DFT-r2SCAN predicts that cubic Ge4 Rh4 Sr3 (I$\bar{4}$3m, No. 217) has a formation energy of -0.79 eV/atom.

DFT-r2SCAN gives Ti2Fe2RhIrGa2 (P-4m2) a formation energy of -0.60 eV/atom.

DFT-r2SCAN predicts that trigonal Mn5 S6 (P$\bar{3}$1c, No. 163) has a states at the Fermi level of 0.29 per eV per atom.

DFT-r2SCAN gives V5Fe6Ni (Immm) a theoretical band gap of 0.00 eV.

DFT-r2SCAN predicts that monoclinic Al3 Au7 Ca2 (P2/m, No. 10) has a permittivity at 633 nm (ε1) of -13 and a permittivity at 633 nm (ε2) of 8.9.

r2SCAN+rVV10 predicts that Hg2SiSe4 (I-4) has an energy above hull of 0.0 meV/atom, a cohesive energy of 2.81 eV/atom, a density of 6.85 g/cm³ and a formation energy with spin-orbit coupling of -0.376 eV/atom.

r2SCAN+U predicts that tetragonal Nd2 Ni1 O4 (P4$_{2}$/ncm, No. 138) (at 300 K) has a median free path (heat carriers) of 15 nm, a median speed (heat carriers) of 2.8 km/s and a median lifetime (heat carriers) of 5.2 ps.

DFT-r2SCAN predicts that orthorhombic Au1 Hf1 Pd1 Rh1 (Pmmm, No. 47) has a states at the Fermi level per eV per atom of its element (Hf 5d) of 0.13, a states at the Fermi level per eV per atom of its element (Rh 4d) of 0.035, a states at the Fermi level per eV per atom of its element (Pd 4d) of 0.076 and a states at the Fermi level per eV per atom of its element (Au 5d) of 0.027.

rev-vdW-DF2 predicts that tetragonal Au1 Ni1 Sn1 (I4/mmm, No. 139) has a density of states within about 0.2 eV of the Fermi level of 0.664 states/eV per atom.

DFT-r2SCAN predicts that the tetragonal B2 Ba1 Ir2(103) surface (I4/mmm, No. 139) (terminated by half a layer of Ba over B) has an outer atoms move out from slab middle (Ba) of 0.10 Å.

DFT-r2SCAN gives monoclinic Cr5 Cs1 Se8 (C2/m, No. 12) a rms displacement along one axis at 298 K (Cs) of 0.144 Å, a rms displacement along one axis at 298 K (Cr) of 0.083 Å and a rms displacement along one axis at 298 K (Se) of 0.085 Å.

DFT-r2SCAN gives IrZnGa (Fdd2) a volume of 13.9 Å³/atom.

DFT-r2SCAN gives tetragonal Ag1 Cu1 Hg1 S4 Sn1 (I$\bar{4}$, No. 82) an elastic constant (C11) of 80.6 GPa, an elastic constant (C12) of 58.3 GPa, an elastic constant (C13) of 55.9 GPa, an elastic constant (C33) of 75.2 GPa, an elastic constant (C44) of 26.0 GPa and an elastic constant (C66) of 28.7 GPa.

HSE06+SOC predicts that holes in Sr2RhTaO6 (I4/m) has a Seebeck coefficient at 300 K (doping 1e+18 per cm³) of 716 μV/K, a Seebeck coefficient at 300 K (doping 1e+19 per cm³) of 518 μV/K, a Seebeck coefficient at 300 K (doping 1e+20 per cm³) of 324 μV/K and a Seebeck coefficient at 300 K (doping 1e+21 per cm³) of 146 μV/K.

DFT-HSE06 predicts that cubic Li2 Na1 Sb1 (Fm$\bar{3}$m, No. 225) has a theoretical band gap of 1.23 eV.

DFT-r2SCAN gives Sc3RhAl3Ge2 (P-62m) a resistivity times mean free path along worst axis of 32.0 ×10⁻¹⁶ Ω m².